Calculated properties

Crystal & Space group & Case & Method & ΔH$_f$ [eV/atom] & observed \\
\hline
TaNbPt8 & Cmmm & - & DFT (PBEsol) & -0.36 & - \\
ordered KAl$_{0.5}$Ga$_{0.5}$Se$_2$ & C2, No. 5 & C2 order with 33% unlike pairs & DFT (r2SCAN) & -1.21 & - \\
GeSb$_2$Po$_2$Te$_2$ & R$\bar{3}$m, No. 166 & - & r2SCAN+D4 & -0.02 & - \\
V4CrIr & Cmmm & - & DFT (r2SCAN) & -0.33 & - \\
Eu3TcO6 & R-3 & - & DFT (r2SCAN) & -2.82 & - \\
ScTa3Fe8 & R3m & - & DFT (r2SCAN) & -0.10 & - \\
Y3Mg2Au4 & Amm2 & - & DFT (r2SCAN) & -0.82 & - \\
BaGeS$_3$ & P2$_1$/c, No. 14 & - & r2SCAN+rVV10 & -1.35 & - \\
Cs2U2O5F2 & C2/m & - & r2SCAN+U & -3.23 & - \\
Pd$_2$Ni$_2$Al & I4/mmm, No. 139 & - & PET-OMat-S (machine-learned potential) & -0.38 & - \\
Mg7Cd & P-6m2 & - & OFR2 & -0.03 & - \\
Hf$_2$ScMn$_3$Ge$_3$ & Amm2, No. 38 & - & DFT (r2SCAN) & -0.65 & - \\
La$_6$Co$_2$Zn & Immm, No. 71 & - & DFT (r2SCAN) & -0.08 & - \\
dibarium germanate & Pnma, No. 62 & - & DFT (PBEsol) & -2.56 & - \\
HfP2O7 & Pa-3 & - & DFT (r2SCAN) & -2.87 & - \\
ZrCuSn & P6$_3$mc, No. 186 & - & DFT (r2SCAN) & -0.42 & - \\
PtAuAg$_2$ & R$\bar{3}$m, No. 166 & - & PET-MAD-S 1.6 (machine-learned potential) & -0.04 & - \\
LuNi2B2C & I4/mmm & - & BEEF-vdW & -0.46 & - \\
P2O5 & P21/m & - & r2SCAN+rVV10 & -2.13 & P4O10 (phase not stated): formation enthalpy -720 kcal/mol (298 K, relative to white phosphorus) \\
Ni$_2$IrS$_4$ & Imma, No. 74 & - & DFT (r2SCAN) & -0.49 & - \\
Na2In2SnSe6 & C2/m & - & r2SCAN+rVV10 & -0.85 & - \\
Na$_2$LiWO$_3$F$_3$ & R3, No. 146 & - & hybrid DFT (HSE06) & -2.59 & - \\
Y2ZnO4 & Fd-3m & - & DFT (r2SCAN) & -3.04 & - \\
C$_4$H$_5$BK$_2$O$_7$ & P2$_1$2$_1$2$_1$, No. 19 & - & r2SCAN+rVV10 & -1.30 & - \\